Computed values

Crystal & Symmetry & System & Theory & Result & experiment \\
\hline
Li2RaGeSe4 & I-42m & -2.4% uniaxial strain along [100], other dimensions held & DD-r²SCANH & calculated band gap E_g 2.91 eV & - \\
4H-SiC & P63mc & -1.2% biaxial strain in the (0001) plane & GFN1-xTB (tight binding) & E(ε) − E(0) 5.102 meV atom⁻¹; mean in-plane stress (negative in compression) -6.136 GPa & - \\
wurtzite InN & P6_3mc, No. 186 & - & B3LYP & formation energy per atom 0.11 eV/atom & formation enthalpy -4.2 kcal/mol (298 K) \\
Cs2 F6 Pb1 & P-3m1, No. 164 & under an applied pressure of 4.5 GPa & PBE0 & V/N 17.9 A^3/atom & - \\
O6 Pd1 Sr4 & R-3c, No. 167 & Pd 3d5/2 core electrons & DFT-HSE06 & core-level binding energy referenced to the VBM 335.68 eV & - \\
Ag2 Cu1 Gd3 O6 & C2/m, No. 12 & - & DFT-HSE06 & polycrystalline longitudinal sound velocity 4.725 km s⁻¹; polycrystalline shear wave velocity 2.155 km s⁻¹; θ_D from elastic constants 281.6 K & - \\
Br4 K6 O1 & R-3c, No. 167 & - & r²SCAN+rVV10 & effective mass of electrons 0.41 m_e & - \\
Mn2GaSn & P4/mmm & - & DFT-r2SCAN & V/N 16.6 A^3/atom & - \\